crystal; space group; system; theory; remark; result
Cs2Fe2P3O8F7; Aea2; -; DFT-HSE06; -; calculated smallest direct band-gap energy Eg,dir 4.21 eV
gallium aluminum phosphide (Ga7AlP8); F-43m, cubic; -; GW (G0W0 from r2SCAN); -; calculated band gap 2.4 eV
intermetallic Y6Rh5Pt; Cmmm, orthorhombic; -; DFT-r2SCAN; -; calculated Eg^SOC 0.00 eV
rubidium magnesium zinc sulfide (Rb2MgZn2S4); C2/m, monoclinic; -; DFT-r2SCAN; -; "distance between the nearest zinc and sulfur atoms 2.28 Å; distance between the nearest magnesium and sulfur atoms 2.60 Å; distance between the nearest rubidium and sulfur atoms 3.39 Å"
CeHf3O8; P-1; -; DFT-r2SCAN; -; "⟨q_Bader⟩(Ce) 2.41 e; ⟨q_Bader⟩(Hf) 2.73 e; ⟨q_Bader⟩(O) -1.33 e"
CrPSe2S2; C2/m, monoclinic; evaluated at temperature T = 600 K; r2SCAN+rVV10; -; "κ_lat (a axis) 5.9 W m⁻¹ K⁻¹; b-direction phonon thermal conductivity kph 4.1 W m⁻¹ K⁻¹; c-axis phonon thermal conductivity kph 0.82 W m⁻¹ K⁻¹"
intermetallic CaZnGa4; P6/mmm, hexagonal; -; DFT-r2SCAN; -; "degree of current spin polarization (negative when minority-spin dominated) 0.00 %; smallest unscreened plasma frequency for any polarisation direction 5.40 eV; maximum plasma frequency over all directions 7.79 eV; resistivity–mean free path product 11.0 10⁻¹⁶ Ω m²; best-axis ρλ product 9.5 10⁻¹⁶ Ω m²; ρλ figure of merit along the least favorable axis 15.8 10⁻¹⁶ Ω m²"
Hf2Pd9Bi; P4/mmm; -; DFT-r2SCAN; -; calculated Eg^SOC 0.00 eV
CuCl(110) [F-43m] on YScO3(100) [Pnma]; -; -; r2SCAN+rVV10 with HSE06 band edges; -; "barrier height for holes going from the film to the substrate 2.42 eV; barrier height for electrons going from the substrate to the film -1.52 eV"
ScRhIrSn; I-4m2; -; DFT-r2SCAN; -; "unscreened free-carrier plasma energy ħω_p 5.06 eV; unscreened plasma energy (minimum over polarisation directions) 2.38 eV; lowest plasmon energy ħω_pl 14.06 eV; solar absorptivity of the opaque material 45 %; daylight transmittance of a 10 nm film 25 %; width of the photon-energy range with hyperbolic dispersion 0.88 eV"
ScTaN2O; Fmmm, orthorhombic; -; DFT-HSE06; -; "density ρ 7.725 g/cm3; avg. NN distance rNN 2.047 Å; lattice constant a 7.574 Å; b-axis length 7.640 Å; c 8.022 Å; ⟨dNN⟩ (Sc site, 8-fold coordination) 2.522 Å"
SmPdAl; Pnma; -; DFT-r2SCAN; -; "optical dielectric constant (real part, 633 nm) -3.6; imaginary permittivity ε″ at 633 nm 18"
monoclinic silicon diphosphate; P21/c, monoclinic; -; DFT-r2SCAN; -; "electron density-of-states effective mass 0.53 m₀; electron effective density of states (Nc) at 300 K 9.7e+18 cm⁻³; E_CB2 − E_CB1 0.96 eV; effective mass (holes) 8.3 m₀; m*_DOS,h 11 m₀; VB effective density of states at 300 K 8.9e+20 cm⁻³"
rhombohedral lanthanum gallium oxide; -; oxygen-site vacancy; r2SCAN with HSE06 band edges; -; "number of unpaired electrons (q = +2) 0.00; number of unpaired electrons (q = +1) 1; number of unpaired electrons (q = 0) 0.00; number of unpaired electrons (q = -2) 0.00"
amorphous Fe64B26Ni10; -; -; DFT-r2SCAN; a learned potential made the glass; "harmonic heat capacity at 100 K 0.228 J g⁻¹ K⁻¹; harmonic heat capacity at 150 K 0.333 J g⁻¹ K⁻¹; harmonic heat capacity at 200 K 0.400 J g⁻¹ K⁻¹; harmonic heat capacity at 250 K 0.443 J g⁻¹ K⁻¹; harmonic heat capacity at 300 K 0.472 J g⁻¹ K⁻¹; harmonic heat capacity at 400 K 0.506 J g⁻¹ K⁻¹"
intermetallic Y3Au2In9; Immm, orthorhombic; -; DFT-r2SCAN; -; "shortest In–In distance 2.83 Å; distance between the nearest gold and indium atoms 2.89 Å; distance between the nearest yttrium and gold atoms 3.19 Å; distance between the nearest yttrium and indium atoms 3.25 Å"